Crystal, Symmetry, Functional, Atomic volume [Å3/atom]
Cs2HfGe3O9, "P6_3/m, #176", r2SCAN, 17